Calculated properties

At the r2SCAN+U level, CrHPO3·2H2O (P212121) shows a Cr 3d orbital occupancy per atom of 4.4, a centroid of the occupied Cr 3d PDOS (E_VBM = 0) of -1.38 eV, a H 1s orbital occupancy per atom of 0.5, a centroid of the occupied H 1s PDOS (E_VBM = 0) of -8.06 eV, a P 3p orbital occupancy per atom of 1.5 and a centroid of the occupied P 3p PDOS (E_VBM = 0) of -7.58 eV.
At the r2SCAN with HSE06 band edges level, Sn at the In position in ordered CuIn0.5Al0.5Se2 (I-4) shows a (0/+1) level relative to the valence band maximum of 1.08 eV, a (0/+1) level's depth below the conduction band minimum of 0.39 eV, a (−1/0) level relative to the valence band maximum of 1.46 eV and a (−1/0) level's depth below the conduction band minimum of 0.00 eV.
According to HSE06, a-Si0.81Ta0.19O2.095 (remark: a learned potential made the glass) has a theoretical bandgap with tail states of 5.107 eV.
According to r²SCAN, Mg2Pd2Au (Cmc21) has an unscreened Drude plasma energy of 5.04 eV, a minimum unscreened plasma energy over polarizations of 4.23 eV, a LSPR quality factor −ε′/ε″ (λ = 633 nm) of 0.90, a fraction of incident sunlight absorbed by an opaque specimen of 30 %, a visible light transmittance of a 10 nm film of 36 % and a hyperbolic window width of 0.00 eV.
At the HSE06 + spin-orbit coupling level, electrons in the conduction band of Cs2Cd(SeO3)2 (R-3m) shows a 900 K Seebeck coefficient when doped to 1e+18 carriers per cubic centimeter of -612 uV/K, a 900 K Seebeck coefficient when doped to 1e+19 carriers per cubic centimeter of -414 uV/K, a 900 K Seebeck coefficient when doped to 1e+20 carriers per cubic centimeter of -223 uV/K and a 900 K Seebeck coefficient when doped to 1e+21 carriers per cubic centimeter of -72 uV/K.
According to r2SCAN+U, La4Mn5Si4O22 (C2/m) has an atomic volume of 12.0 Å^3/atom.
According to r2SCAN+rVV10, ML SnO supported on Pd(111) has an unrelaxed work of adhesion of 2.426 J/m2, a sheet-to-surface distance of 2.171 Å, a WF of the contact of 5.320 eV and a vacuum level shift on adding the 2D layer of -1.213 eV.
According to HSE06, AgSbF4 (P4/mmm) has an a-axis length of 3.877 Å, a unit-cell edge length c of 5.926 Å, a ρ of 5.698 g/cm³ and a mean nearest-neighbour distance of 2.364 Å.